Computed values

r2SCAN+SOC predicts that the point defect Rb_Ba in TaHfBa2O6 (Fm-3m) (1/8 substitution) has a density of states within about 0.4 eV of the Fermi level of 0.173 states/eV per atom. r²SCAN gives vanadium diphosphide (C2/m) a sunlight absorbed by an opaque piece of 52 %, a daylight through a 10 nm film of 22 %, a width of hyperbolic range of 0.00 eV and a mean interband ε2 from 800 to 2500 nm of 17. anisotropic Eliashberg theory in r2SCAN gives AgZr2 (I4/mmm) (spin-orbit: if heavy) a superconducting temperature by anisotropic Eliashberg theory in r2SCAN, with any correction for spin-orbit coupling of 0.0 K. r²SCAN predicts that the magnesium silicon phosphide(100) surface (Pna21) (P termination above Mg, from the bulk band edges) has a surface ionization energy of 5.73 eV. r2SCAN+rVV10 predicts that Li2Pd(OH)6·2H2O (P21/c) has a hole mass (at 17° from c) of 3.2 m_e and a hole mass (at 17° from the normal to the bc plane) of 14 m_e. r²SCAN predicts that Sc2PtSn (P4/mmm) has a volume of 20.3 Å³/atom. PBE0-1/3+SOC predicts that Na3H2F (Immm) has a lowest optical phonon at the zone centre (negative if imaginary) of 148.5 cm⁻¹. r²SCAN gives BiPt9Hf2 (P4/mmm) an interband ε2 (3 eV) of 27 and an interband ε2 (5 eV) of 9.7. r2SCAN+rVV10 predicts that BaAg2IrBr8 (P-1) has a states at the Fermi level of 0.56 per eV per atom. r²SCAN predicts that Hf3CoB7 (Cmcm) has a states at the Fermi level of 0.26 per eV per atom. r2SCAN with HSE06 band edges predicts that interstitial Ti in ZrO2 (P42/nmc) (in the growth that favours it most) (remark: further charges may be stable) has a formation energy with Fermi level at valence band top (charge +4) of -12.45 eV, a formation energy with Fermi level at valence band top (charge +3) of -8.96 eV and a formation energy with Fermi level at valence band top (charge +2) of -5.64 eV. r2SCAN+rVV10 with HSE06 band edges gives cubic RuAl(110) on top of cubic La2O3(110) (remark: this method failed a lab check: a barrier's change between two metals on one substrate) an electron barrier of 2.09 eV and a hole barrier of 2.82 eV. r2SCAN with HSE06 band edges gives the point defect Ge_As in CuMgAs (P4/nmm) a transition level above valence band (0/-1) of 0.01 eV and a transition level below conduction band (0/-1) of 0.22 eV. r²SCAN gives PdTh2 (I4/mcm) a superconducting gap of 0.28 meV, a gap spread of 40 %, a London penetration depth of 66 nm, a coherence length of 180 nm, a Sommerfeld coefficient with phonon enhancement of 11 mJ/(K² mol of formula units) and a states of both spins at Fermi level of 0.92 per eV per atom. r²SCAN gives MgCdZn2S4 (Amm2) a lowest optical phonon at the zone centre (negative if imaginary) of 55.20 cm⁻¹, a mean electronic relative permittivity of 4.995 and a long-wavelength refractive index (mean over directions) of 2.235. r2SCAN+rVV10 predicts that In2Mg2Se4S (P-3m1) has a highest phonon frequency of 323 cm-1, a highest longitudinal phonon frequency at gamma of 323 cm-1, a mean phonon frequency of 158 cm-1, a Debye temperature of the mean phonon frequency of 303 K, a widest phonon gap of 0 cm-1 and a zero point energy of 29.4 meV/atom.